DFT results

* C16H11BrO in P21/c, No. 14, under an applied pressure of 1 GPa: HSE06+D3 longest distance from O to its first shell of neighbours 1.213 Å, change in volume -7.335 %